Simulation summary

When Li$_3$CuS$_2$ (space group #122) is calculated with hybrid DFT (HSE06), the energy of formation is -1.2 eV per atom.
We ran hybrid DFT (HSE06) on RbMnCl3 (space group Pm-3m) and found that its calculated band gap is 5.4 eV.
We ran r2SCAN+rVV10 on BaGe$_2$H (space group #129) and found that its density is 5.46 g/cm³, its cohesive energy is 3.63 eV/atom and its states at Fermi level is 0.18 per eV per atom.
We ran DFT-PBEsol on TaNbGe$_2$ (space group #187) and found that its lowest optical phonon at the zone centre (negative if imaginary) is 55.64 cm⁻¹.
When AgFeO2 (space group R-3m) (+3% uniaxial strain along [1-100]) is calculated with WC, the density of states within about 0.2 eV of the Fermi level is 0.753 states/eV per atom, the mean Fermi velocity is 1.270 10⁵ m/s, the spin polarisation near the Fermi level is -91.72 % and the largest spin moment on one atom is 0.973 μB.
We ran DFT (r2SCAN) on Sr2Mg3Ga5 (space group C222) and found that its density is 4.31 g/cm³, its energy above competing phases is -5 meV/atom, its cohesive energy is 2.72 eV/atom and its states at Fermi level is 0.28 per eV per atom.
When spinel ZnSc$_2$O$_4$ is calculated with hybrid DFT (HSE06), the calculated band gap is 4.9 eV.
When Rb$_2$PdO$_2$ (space group #71) is calculated with DFT-PBEsol, the volume is 17 Å³ per atom.
When NaAsF$_6$ (space group #201) is calculated with DFT (r2SCAN), the electronic permittivity is 1.82.
We ran derived from HSE06 and from the Bethe-Salpeter equation (on r2SCAN's bands) on CsSc(SO$_4$)$_2$ (space group #164) and found that its photon energy of the lowest singlet exciton, which lies its binding energy below the least direct gap in HSE06 is 4.64 eV.
When 2H-AlN (+1% [11$\bar{2}$0] uniaxial strain) is calculated with DFT-PBEsol, the mean transverse strain is -0.259 %.
We ran r2SCAN+rVV10 on CsAlAs$_2$S$_5$ (space group #5) and found that its density is 3.10 g/cm³, its energy above competing phases is 12 meV/atom and its cohesive energy is 3.67 eV/atom.
We ran hybrid DFT (HSE06) on Pb$_4$TeSe$_3$ (space group #221) (remark: doubtful: it includes the strain energy of another functional's geometry) and found that its energy of mixing from PbSe and PbTe in the Fm-3m structure is 26.47 meV/atom.
We ran r2SCAN+rVV10 on AgAlO$_2$ (space group #194) and found that its calculated band gap is 1.9 eV. In experiments on AgAlO2 (orthorhombic β, Pna21), the band gap is 2.95 eV.
When Sr$_2$CaPd$_2$ (space group #148) is calculated with DFT (r2SCAN), the mean ε2 of the transitions between bands from 800 to 2500 nm is 31.0, the mean absorption of a small sphere in water from 700 to 1350 nm is 7.6 μm² per μm³ and the mean absorption of a small sphere in water from 400 to 700 nm is 31.2 μm² per μm³.
We ran DFT (r2SCAN) on MgScAl$_3$SiN$_6$ (space group #4) and found that its static permittivity is 10.